Li3Zn2SbO6 (C2/m), holes by HSE06 + spin-orbit coupling => peak relaxation-time-normalized power factor at room temperature 25 ×10¹⁰ W/(m K² s), peak relaxation-time-normalized power factor at 600 K 46 ×10¹⁰ W/(m K² s), peak relaxation-time-normalized power factor at 900 K 54 ×10¹⁰ W/(m K² s)
Y2OSe2 (C2/m) by r²SCAN => E_form -2.7 eV/atom
2H-SnS2 by vdW-DF-cx => average volume per atom 23 Å^3/atom
trigonal InBP2 (P3m1, No. 156), (11-20) slab, 7.2 Å thick by r²SCAN => surface ionisation energy 5.2 eV
orthorhombic La3Pd2Zn2Ge4 (Immm, No. 71) by r²SCAN => E_form -0.9 eV/atom
NaUPd6 (P4/mmm) by r²SCAN => theoretical bandgap 0.0 eV
hexagonal Ti2PdAuAl2 (P-6m2, No. 187) by r²SCAN => width of the magnon spectrum 291 meV
monoclinic SrLaFeSnO6 (Pc, No. 7) by r²SCAN+U => magnitude of e²qQ/h at the La site 54.5 MHz, max. NQR freq. (La) 11.6 MHz, Fe-site V_zz 0.36 ×10²¹ V/m², Fe-site field-gradient asymmetry parameter 0.65, Sn-site V_zz 0.94 ×10²¹ V/m², Sn-site field-gradient asymmetry parameter 0.68
SrHgF4 (Cmcm) by SOGGA => theoretical bandgap 1.6 eV
orthorhombic K3InP2 (Ibam, No. 72), T/K = 300 by r²SCAN+rVV10 => cubic anharmonicity of the forces at classical thermal amplitudes as a percentage of the harmonic term 25, percent of heat-carrying phonon scattering due to four-phonon processes 15, tunnelling contribution as a percentage of thermal conductivity 14
monoclinic Sr2Mo3O8 (C2/m, No. 12), lattice parameters set to Sr2Ti3O8 values by r²SCAN (remark: doubtful: a control may not isolate what it is meant to, or may not be quite as described) => power reflection coefficient at 589 nm 17.56 %, n at 589 nm 1.874, extinction coefficient k at 589 nm 0.913, n at 193 nm 2.109, extinction coefficient k at 193 nm 1.000
tetragonal Cr2Pt9Ge (P4/mmm, No. 123) by r²SCAN => number of 3d electrons per chromium atom in filled states 4.9, occupied Cr 3d band center relative to the Fermi level -2.12 eV, number of 5d electrons per platinum atom in filled states 9.0, occupied Pt 5d band center relative to the Fermi level -3.65 eV, number of 4s electrons per germanium atom in filled states 1.6, occupied Ge 4s band center relative to the Fermi level -9.11 eV
tetragonal Al2Sn(BO3)2F2 (I41/amd, No. 141), Si substitutional on B (SiB) by r²SCAN with HSE06 band edges => no. of unpaired e⁻ (charge +1) 0.00, no. of unpaired e⁻ (charge 0) 1, no. of unpaired e⁻ (charge -1) 0.00, no. of unpaired e⁻ (charge -2) 1, no. of unpaired e⁻ (charge -3) 0.00
C16H14CuO6 (P21/c) by r²SCAN+rVV10 => number of 2p electrons per oxygen atom in filled states 4.7, normalized first moment of the occupied O 2p projected density of states about the VBM -4.50 eV
delta-HfN, (100) slab by GGA-PBEsol => E_vac − E_F 2.3 eV [experiment: HfN (Fm-3m): work function 3.7 eV]
tetragonal YAgAs2 (P4/nmm, No. 129) by r²SCAN => Y-4d N(E_F) per eV per Y atom 0.13, Ag-4d N(E_F) per eV per Ag atom 0.045, As-4s N(E_F) per eV per As atom 0.021, As-4p N(E_F) per eV per As atom 0.28
BiSbS3 (Pnma), electrons by HSE06 + spin-orbit coupling => Seebeck coefficient at 600 K and a carrier concentration of 1e+18 cm⁻³ -559 uV/K, Seebeck coefficient at 600 K and a carrier concentration of 1e+19 cm⁻³ -362 uV/K, Seebeck coefficient at 600 K and a carrier concentration of 1e+20 cm⁻³ -174 uV/K, Seebeck coefficient at 600 K and a carrier concentration of 1e+21 cm⁻³ -26 uV/K
tetragonal ScZr2Bi (I-4, No. 82), (211) slab by r²SCAN => γ_surf 1.2 J/m²
Na3As-type Rb3Sb, H interstitial (H_i), at the defect's most favorable μ limit by r²SCAN+rVV10 with HSE06 band edges (remark: further charges may be stable) => ΔE_f(q = +1) with the Fermi energy at the VBM 0.44 eV, ΔE_f(q = -1) with the Fermi energy at the VBM 1.54 eV
tetragonal Cr5Ir (P4/mmm, No. 123) by MACE-MPA-0 (machine-learned potential) => average volume per atom 12 Å^3/atom
orthorhombic BaSrAuGe2Si (Fmmm, No. 69) by r²SCAN => solar absorptivity of the opaque material 56 %, luminous transmittance T_lum for a 10 nm thin film 28 %, hyperbolic window width 0.00 eV, average interband ε₂ between 800 and 2500 nm 22
triclinic BaAg2SiTeSe3 (P1, No. 1) by HSE => theoretical bandgap 1.1 eV
Co3AuSb12 (R-3) by HSE06 with spin-orbit coupling => E_inv (HSE06, negative for inverted bands) -1.26 eV, E_g (HSE06+SOC) 0.00 eV
rhombohedral YUC2 (R-3m, No. 166) by r²SCAN => DOS at E_F with SOC 0.42 per eV per atom